Calculated properties

[DFT-r2SCAN] Cs₂Mn₃Te₄ [Ibam, #72]: Curie–Weiss temperature = -1040 K
[DFT-r2SCAN] Sb2(PO4)3 [R-3]: Curie–Weiss temperature = 0.93 K
[DFT-r2SCAN] CoCrN₂ [R3m, #160]: Curie–Weiss temperature = -421 K
[DFT-r2SCAN] CaMnRhAs₂ [I-4m2, #119]: Curie–Weiss temperature = -616 K
[r²SCAN+U] Na2CuP2O7 [C2/c]: Curie–Weiss temperature = -8.9 K
[r²SCAN+U] RhMoO₄ [I4₁md, #109]: Curie–Weiss temperature = 8.6 K
[DFT-r2SCAN] Sc₅Ga [Cmmm, #65]: Curie–Weiss temperature = 110 K
[r²SCAN+U] Li₈Mn₂Pa₂O₁₁ [P1, #1]: Curie–Weiss temperature = -9.3 K
[DFT-r2SCAN] Sc₃Ti₂Zn₃ [Immm, #71] (remark: With all its spins parallel, the crystal lies 8.0 meV per spin above this order in r2SCAN, which is far less than in the model. So its spins don't follow the model, and none of these values can be relied on): Curie–Weiss temperature = -110 K
[DFT-r2SCAN] Ca4SiBi [C2/c]: Curie–Weiss temperature = 14 K
[r²SCAN+U] K₃Co₂PaO₆ [C2/m, #12]: Curie–Weiss temperature = 24 K
[r²SCAN+U] NaTl₂MoF₆ [Fm-3m, #225]: Curie–Weiss temperature = -0.65 K
[DFT-r2SCAN] CoGaIO₆ [P-31c, #163]: Curie–Weiss temperature = -49 K
[r²SCAN+U] 12R-Rb₂LiFeF₆ [R-3m, #166]: Curie–Weiss temperature = -3.1 K
[DFT-r2SCAN] Cr₂RhIr [Pmmm, #47]: Curie–Weiss temperature = -861 K
[DFT-r2SCAN] Sc₅GaSi₂ [I4/mcm, #140]: Curie–Weiss temperature = 2.7 K